Computed values

Task: estimate the HSE06 hybrid DFT result for monoclinic TbNbO4 (terbium niobium oxide) (space group P2/c) (remark: 4f levels left out).
Answer: theoretical energy gap 5.0 eV

Q: What does HSE12s give for ZrMoWO8 (space group Cm)?
A: The theoretical energy gap is 4.4 eV.

Task: estimate the r2SCAN+U result for monoclinic KCe2Cl6 (potassium cerium chloride) (space group C2/c).
Answer: theoretical energy gap 0.3 eV

Task: estimate the vdW-DF-C09 result for L12 VRh3.
Answer: theoretical energy gap 0.0 eV

Q: What does DFT-LDA give for trigonal Al6PAs4Sb (space group P3m1) (on the lattice of Ga6PAs4Sb)?
A: The theoretical energy gap is 0.5 eV.

Task: estimate the DFT (PBEsol) result for tetragonal CrHfF6 (chromium hafnium fluoride) (space group I4/mmm) (no spin).
Answer: theoretical energy gap 0.0 eV

Q: What does HSE06 hybrid DFT give for triclinic C18H32CdN6O6S2 (space group P-1)?
A: The theoretical energy gap is 3.8 eV.

Task: estimate the r2SCAN meta-GGA result for tetragonal PNbO4 (space group I41/a).
Answer: theoretical energy gap 0.0 eV

Task: estimate the r2SCAN+rVV10 result for Tl2BaCaI6 (space group R3).
Answer: theoretical energy gap 3.9 eV

Q: What does HSE06 hybrid DFT give for HgIn4Ge4Si5As6 (space group Cc)?
A: The theoretical energy gap is 0.9 eV.

Task: estimate the HSE06 hybrid DFT result for rhombohedral Ca4CdF10 (calcium cadmium fluoride) (space group R-3m).
Answer: theoretical energy gap 6.9 eV

Task: estimate the HSE06 hybrid DFT result for reidite (ZrSiO4) (space group I41/a).
Answer: theoretical energy gap 6.0 eV
Experiment gives ZrSiO4 (phase not stated) a band gap of 6.5 eV.

Q: What does r2SCAN+rVV10 give for triclinic YPtTiTe5 (yttrium platinum titanium telluride) (space group P1)?
A: The theoretical energy gap is 0.0 eV.

Q: What does AM05 give for Zr2ZnC (space group P63/mmc)?
A: The theoretical energy gap is 0.0 eV.

Task: estimate the HSE06 hybrid DFT result for a disordered solid solution of Bi1.5Lu0.5Ru2O7 (space group Fd-3m).
Answer: theoretical energy gap 1.1 eV

Q: What does HSE06 hybrid DFT give for Ni7Ge (space group Fm-3m) (+3.6% biaxial strain in the (001) plane)?
A: The theoretical energy gap is 0.0 eV.